Task: estimate the MACE-MPA-0 (machine-learned potential) result for LaBiAl2O6 (#155).
Answer: conventional cell volume (hexagonal axes, 30 atoms) 336.4 Å³

Task: estimate the hybrid DFT (HSE06) result for SrCaYAgSe4 (#10).
Answer: conventional cell volume (Z = 1) 210.9 Å³ and volume per atom 26.36 Å³

Task: estimate the DFT (r2SCAN) result for ScTi3N4 (#221).
Answer: conventional cell volume (8 atoms) 79.15 Å³ and volume per atom 9.893 Å³

Task: estimate the hybrid DFT (HSE06) result for A15 Nb3Pt (Pm-3n).
Answer: conventional cell volume (Z = 2) 136.9 Å³ and volume per atom 17.11 Å³

Q: What does r2SCAN+rVV10 give for KBaB5O9 (#14)?
A: The conventional cell volume is 776.3 Å³ and the number of formula units Z is 4.

Task: estimate the r2SCAN+U result for BaCr2PaO8 (#2).
Answer: conventional cell volume (24 atoms) 422.9 Å³

Q: What does DFT (r2SCAN) give for Sc6ZnSe5 (#12)?
A: The conventional cell volume (24 atoms) is 491.0 Å³.

Task: estimate the hybrid DFT (HSE06) result for Ce2AuZnSi2 (#187) (remark: doubtful).
Answer: conventional cell volume (Z = 1) 134.8 Å³

Task: estimate the DFT (PBEsol) result for SiSn (F-43m).
Answer: conventional cell volume (8 atoms) 215.6 Å³

Q: What does DFT (PBE) give for Sc10Al3Sn3 (#189)?
A: The conventional cell volume is 365.4 Å³ and the number of atoms in the cell is 16.

Q: What does DFT (r2SCAN) give for ScBr2I (#194)?
A: The conventional cell volume is 262.9 Å³, the number of formula units Z is 2 and the volume per atom is 32.87 Å³.

Task: estimate the DFT (PBEsol) result for Sc3AlSe4Te2 (C2).
Answer: conventional cell volume (20 atoms) 507.9 Å³ and volume per atom 25.40 Å³

Q: What does r2SCAN+rVV10 give for MoCd7Sn8Sb8As8 (#1)?
A: The conventional cell volume (32 atoms) is 984.6 Å³ and the volume per atom is 30.77 Å³.

Task: estimate the vdW-DF-C09 result for PtNiSi (#156).
Answer: conventional cell volume 79.76 Å³, number of formula units Z 2 and volume per atom 13.29 Å³

Q: What does DFT (PBEsol) give for MgGa2S2Te2 (#1)?
A: The conventional cell volume is 186.3 Å³ and the number of atoms in the cell is 7.

Q: What does hybrid DFT (HSE06) give for HfMn2Zn3 (P4/mmm)?
A: The conventional cell volume is 98.36 Å³ and the number of formula units Z is 1.

Task: estimate the DFT (PBEsol) result for ScZrAl (#107).
Answer: conventional cell volume (Z = 2) 122.0 Å³ and volume per atom 20.33 Å³

Q: What does r2SCAN+D3(BJ) give for AgP2SbSe6 (#5)?
A: The conventional cell volume is 512.7 Å³ and the number of atoms in the cell is 20.

Task: estimate the r2SCAN+U result for La8CuNi3O16 (C2/m).
Answer: conventional cell volume (56 atoms) 766.1 Å³

Q: What does GFN1-xTB (tight binding) give for Ti3CN2 (#65)?
A: The conventional cell volume is 226.2 Å³ and the number of formula units Z is 4.

Q: What does PBE+U give for CsCo2Ta3O10 (#123)?
A: The conventional cell volume is 238.7 Å³ and the number of atoms in the cell is 16.

Task: estimate the DFT (r2SCAN) result for CsSi27Sb3 (#65).
Answer: conventional cell volume (124 atoms) 2848 Å³

Task: estimate the DFT (PBEsol) result for MnCo (Pmma).
Answer: conventional cell volume (Z = 2) 39.98 Å³

Task: estimate the GFN1-xTB (tight binding) result for LiAg3Cl4 (#121).
Answer: conventional cell volume 392.4 Å³ and number of formula units Z 2